Calculated properties

When Fe3AlB [Pm-3m] is calculated with GGA-PBEsol, the unit cell volume (Z = 1) is 53.84 Å³ and the volume per atom is 10.77 Å³.
When Pb2InHf4N2 [P6_3/mmc] is calculated with r²SCAN, the cell volume is 349.4 Å³ and the number of formula units Z is 2.